First-principles data

With r²SCAN, we obtain for Pd6Ag5Au (Cmmm) a states at the Fermi level per eV per atom of its element (Pd 4d) of 0.48, a states at the Fermi level per eV per atom of its element (Ag 4d) of 0.059 and a states at the Fermi level per eV per atom of its element (Au 5d) of 0.11.
With r²SCAN, we obtain for Zr$_2$SiP$_3$ (P$\bar{4}$m2) a states at the Fermi level per eV per atom of its element (Zr 4d) of 0.28, a states at the Fermi level per eV per atom of its element (Si 3p) of 0.16 and a states at the Fermi level per eV per atom of its element (P 3p) of 0.23.
Calculations on MgPd$_4$Pt (Cmmm) with r²SCAN yield a states at the Fermi level per eV per atom of its element (Pd 4d) of 1.12 and a states at the Fermi level per eV per atom of its element (Pt 5d) of 1.30.
Calculations on Y6SnTe2Se3 (C2/m) with r2SCAN+rVV10 yield a states at the Fermi level per eV per atom of its element (Y 4d) of 0.64, a states at the Fermi level per eV per atom of its element (Sn 5s) of 0.004, a states at the Fermi level per eV per atom of its element (Sn 5p) of 0.16, a states at the Fermi level per eV per atom of its element (Te 5s) of 0.005, a states at the Fermi level per eV per atom of its element (Te 5p) of 0.077 and a states at the Fermi level per eV per atom of its element (Se 4p) of 0.051.
Calculations on SrPt$_6$Au$_6$ (Immm) with r²SCAN yield a states at the Fermi level per eV per atom of its element (Sr 4d) of 0.12, a states at the Fermi level per eV per atom of its element (Pt 5d) of 0.67 and a states at the Fermi level per eV per atom of its element (Au 5d) of 0.17.
Calculations on TiFe$_2$Pt$_3$ (Pmmm) with r²SCAN yield a states at the Fermi level per eV per atom of its element (Ti 3d) of 0.73, a states at the Fermi level per eV per atom of its element (Fe 3d) of 0.51 and a states at the Fermi level per eV per atom of its element (Pt 5d) of 0.19.
Calculations on MgGaF$_6$ (Fm$\bar{3}$m) with r²SCAN yield a states at the Fermi level per eV per atom of its element (Ga 4s) of 0.00, a states at the Fermi level per eV per atom of its element (Ga 4p) of 0.007 and a states at the Fermi level per eV per atom of its element (F 2p) of 0.89.
Calculations on Rb3Mn4F12 (Im-3m) with r2SCAN+U yield a states at the Fermi level per eV per atom of its element (Mn 3d) of 0.45 and a states at the Fermi level per eV per atom of its element (F 2p) of 0.092.
Calculations on Ag$_2$PdGeSe$_4$ (I$\bar{4}$) with r2SCAN+rVV10 yield a states at the Fermi level per eV per atom of its element (Ag 4d) of 0.24, a states at the Fermi level per eV per atom of its element (Pd 4d) of 1.64, a states at the Fermi level per eV per atom of its element (Ge 4s) of 0.034, a states at the Fermi level per eV per atom of its element (Ge 4p) of 0.097 and a states at the Fermi level per eV per atom of its element (Se 4p) of 0.84.
Calculations on TaV$_3$Ga$_2$ (C2/m) with r²SCAN yield a states at the Fermi level per eV per atom of its element (Ta 5d) of 0.45, a states at the Fermi level per eV per atom of its element (V 3d) of 0.75, a states at the Fermi level per eV per atom of its element (Ga 4s) of 0.009 and a states at the Fermi level per eV per atom of its element (Ga 4p) of 0.086.
Calculations on Sr$_3$Nb$_2$O$_7$ (I4/mmm) with r²SCAN yield a states at the Fermi level per eV per atom of its element (Sr 4d) of 0.049, a states at the Fermi level per eV per atom of its element (Nb 4d) of 1.01 and a states at the Fermi level per eV per atom of its element (O 2p) of 0.048.
Calculations on Sc$_8$As$_3$Te$_4$S (R$\bar{3}$m) with r²SCAN yield a states at the Fermi level per eV per atom of its element (Sc 3d) of 0.75, a states at the Fermi level per eV per atom of its element (As 4s) of 0.004, a states at the Fermi level per eV per atom of its element (As 4p) of 0.049, a states at the Fermi level per eV per atom of its element (Te 5s) of 0.005, a states at the Fermi level per eV per atom of its element (Te 5p) of 0.072 and a states at the Fermi level per eV per atom of its element (S 3p) of 0.032.
With r²SCAN, we obtain for Sr$_5$Ca$_2$Sn$_3$N$_2$ (Cmmm) a states at the Fermi level per eV per atom of its element (Sr 4d) of 0.093, a states at the Fermi level per eV per atom of its element (Ca 3d) of 0.044, a states at the Fermi level per eV per atom of its element (Sn 5s) of 0.040, a states at the Fermi level per eV per atom of its element (Sn 5p) of 0.29 and a states at the Fermi level per eV per atom of its element (N 2p) of 0.039.
Calculations on PdMo$_6$Te$_6$ (C2) with r2SCAN+rVV10 yield a states at the Fermi level per eV per atom of its element (Pd 4d) of 0.84, a states at the Fermi level per eV per atom of its element (Mo 4d) of 0.44, a states at the Fermi level per eV per atom of its element (Te 5s) of 0.009 and a states at the Fermi level per eV per atom of its element (Te 5p) of 0.43.
Calculations on V$_4$W$_4$Mo$_3$ (I4/mmm) with r²SCAN yield a states at the Fermi level per eV per atom of its element (V 3d) of 0.64, a states at the Fermi level per eV per atom of its element (W 5d) of 0.34 and a states at the Fermi level per eV per atom of its element (Mo 4d) of 0.28.
Calculations on SrCaMg$_4$Pt$_2$ (Amm2) with r²SCAN yield a states at the Fermi level per eV per atom of its element (Sr 4d) of 0.85, a states at the Fermi level per eV per atom of its element (Ca 3d) of 0.56 and a states at the Fermi level per eV per atom of its element (Pt 5d) of 0.16.
Calculations on AuIn$_6$Ge$_2$ (P$\bar{6}$2m) with r²SCAN yield a states at the Fermi level per eV per atom of its element (Au 5d) of 0.079, a states at the Fermi level per eV per atom of its element (In 5s) of 0.14, a states at the Fermi level per eV per atom of its element (In 5p) of 0.22, a states at the Fermi level per eV per atom of its element (Ge 4s) of 0.082 and a states at the Fermi level per eV per atom of its element (Ge 4p) of 0.43.
Calculations on La$_5$IrSi$_2$ (Pnma) with r²SCAN yield a states at the Fermi level per eV per atom of its element (La 5d) of 0.73, a states at the Fermi level per eV per atom of its element (La 4f) of 0.074, a states at the Fermi level per eV per atom of its element (Ir 5d) of 0.15 and a states at the Fermi level per eV per atom of its element (Si 3p) of 0.19.
Calculations on La2NiPt3Sb4 (P-4m2) with r²SCAN yield a states at the Fermi level per eV per atom of its element (La 5d) of 0.38, a states at the Fermi level per eV per atom of its element (La 4f) of 0.075, a states at the Fermi level per eV per atom of its element (Ni 3d) of 0.54, a states at the Fermi level per eV per atom of its element (Pt 5d) of 0.17, a states at the Fermi level per eV per atom of its element (Sb 5s) of 0.025 and a states at the Fermi level per eV per atom of its element (Sb 5p) of 0.21.
With r²SCAN, we obtain for Sc$_2$HfAlN (P4/mmm) a states at the Fermi level per eV per atom of its element (Sc 3d) of 0.69, a states at the Fermi level per eV per atom of its element (Hf 5d) of 0.81, a states at the Fermi level per eV per atom of its element (Al 3p) of 0.034 and a states at the Fermi level per eV per atom of its element (N 2p) of 0.049.
With r²SCAN, we obtain for CrPd$_4$Au (C2/m) a states at the Fermi level per eV per atom of its element (Cr 3d) of 1.64, a states at the Fermi level per eV per atom of its element (Pd 4d) of 0.80 and a states at the Fermi level per eV per atom of its element (Au 5d) of 0.26.
Calculations on Mg$_4$CuAu$_5$ (P4/mmm) with r²SCAN yield a states at the Fermi level per eV per atom of its element (Cu 3d) of 0.081 and a states at the Fermi level per eV per atom of its element (Au 5d) of 0.048.
Calculations on Ag$_2$ZnCl$_5$ (C2/c) with r2SCAN+rVV10 yield a states at the Fermi level per eV per atom of its element (Ag 4d) of 0.86, a states at the Fermi level per eV per atom of its element (Zn 3d) of 0.033 and a states at the Fermi level per eV per atom of its element (Cl 3p) of 0.46.
Calculations on ZrMnP (Pnma) with r²SCAN yield a states at the Fermi level per eV per atom of its element (Zr 4d) of 0.31, a states at the Fermi level per eV per atom of its element (Mn 3d) of 0.38 and a states at the Fermi level per eV per atom of its element (P 3p) of 0.045.
With r²SCAN, we obtain for Ta$_3$Nb$_3$Pd$_2$ (C2/m) a states at the Fermi level per eV per atom of its element (Ta 5d) of 0.84, a states at the Fermi level per eV per atom of its element (Nb 4d) of 0.89 and a states at the Fermi level per eV per atom of its element (Pd 4d) of 0.34.
With r²SCAN, we obtain for Ti4Pt2Ga5 (P2/m) a states at the Fermi level per eV per atom of its element (Ti 3d) of 0.58, a states at the Fermi level per eV per atom of its element (Pt 5d) of 0.14, a states at the Fermi level per eV per atom of its element (Ga 4s) of 0.025 and a states at the Fermi level per eV per atom of its element (Ga 4p) of 0.14.
With r²SCAN, we obtain for Y$_6$Ni$_2$Ag (Immm) a states at the Fermi level per eV per atom of its element (Y 4d) of 1.16, a states at the Fermi level per eV per atom of its element (Ni 3d) of 0.34 and a states at the Fermi level per eV per atom of its element (Ag 4d) of 0.081.
With r²SCAN, we obtain for Sc$_4$COS$_2$ (P2/m) a states at the Fermi level per eV per atom of its element (Sc 3d) of 0.62, a states at the Fermi level per eV per atom of its element (C 2p) of 0.066, a states at the Fermi level per eV per atom of its element (O 2p) of 0.049 and a states at the Fermi level per eV per atom of its element (S 3p) of 0.064.
Calculations on Sr$_3$Ag$_4$Au$_4$ (Immm) with r²SCAN yield a states at the Fermi level per eV per atom of its element (Sr 4d) of 0.41, a states at the Fermi level per eV per atom of its element (Ag 4d) of 0.036 and a states at the Fermi level per eV per atom of its element (Au 5d) of 0.046.
Calculations on CaSi$_{23}$ (Pm$\bar{3}$n) with r²SCAN yield a states at the Fermi level per eV per atom of its element (Ca 3d) of 0.38 and a states at the Fermi level per eV per atom of its element (Si 3p) of 0.17.
Calculations on TiWN$_2$ (P4/mmm) with r²SCAN yield a states at the Fermi level per eV per atom of its element (Ti 3d) of 0.72, a states at the Fermi level per eV per atom of its element (W 5d) of 0.94 and a states at the Fermi level per eV per atom of its element (N 2p) of 0.14.
With r²SCAN, we obtain for SrCaGa$_2$Sn$_2$ (P6$_3$/mmc) a states at the Fermi level per eV per atom of its element (Sr 4d) of 0.21, a states at the Fermi level per eV per atom of its element (Ca 3d) of 0.27, a states at the Fermi level per eV per atom of its element (Ga 4s) of 0.062, a states at the Fermi level per eV per atom of its element (Ga 4p) of 0.19, a states at the Fermi level per eV per atom of its element (Sn 5s) of 0.011 and a states at the Fermi level per eV per atom of its element (Sn 5p) of 0.17.